DFT results

formula	symmetry	system	functional	remark	result
alpha-nickel molybdate	C2/m	-	r²SCAN+U	-	hole mass (along c) 1.2 m_e; hole mass (along b) 7.7 m_e; hole mass (normal to the bc plane) 8.5 m_e
EuRh2Ge2	I4/mmm	-	r2SCAN	-	colour CIELAB (L*) 73; colour CIELAB (a*) 4; colour CIELAB (b*) 4; colour CIELAB (C*) 6
Si0.37C0.452N0.178:H glass (27 at.% H, 2.168 g/cm3)	-	-	r²SCAN+rVV10	a learned potential made the glass	Cahill-Pohl minimum thermal conductivity at 300 K 1.5 W/(m K); Cahill-Pohl minimum thermal conductivity at high temperature 2.1 W/(m K); longitudinal speed of sound 8.17 km/s; transverse speed of sound 4.88 km/s
MgV2O4	I41/a	neutral V vacancy, V-rich	r²SCAN+U	-	change of net moment 1 μB
Ti3SnO8	Cmmm	-	r2SCAN	-	density 4.99 g/cm³; energy above competing phases 35 meV/atom; cohesive energy 6.24 eV/atom
Rb2BaGeBr6	P21/c	-	r²SCAN+rVV10	-	field gradient Vzz (Rb) -1.99 ×10²¹ V/m²; field gradient's asymmetry (Rb) 0.39; quadrupole coupling size (Rb) 6.42 MHz; highest NQR line (Rb) 3.29 MHz; field gradient Vzz (Ba) 1.56 ×10²¹ V/m²; field gradient's asymmetry (Ba) 0.06
ThScSn	P63/mmc	-	r2SCAN	-	volume 26.1 Å³/atom
CuNb2S4	P3m1	-	r²SCAN+rVV10	-	volume 17.8 Å³/atom
CuHgNiF6	P42nm	-	r²SCAN+U	-	electrons per atom (filled shells, F 2p) 5.7; band centre from the valence band top (filled shells, F 2p) -3.28 eV
Ti3S4SeTe	P3m1	-	HSE12	-	computed band gap 0.00 eV
NiW3B4	Cm	+5.4% [100]/[010] shear strain	r2SCAN	-	lowest optical phonon at the zone centre (negative if imaginary) 99.55 cm⁻¹
Zr2IrGa2	P4/mnc	-	r2SCAN	-	electrons per atom (filled shells, Ga 4p) 2.4; band centre from the Fermi level (filled shells, Ga 4p) -2.96 eV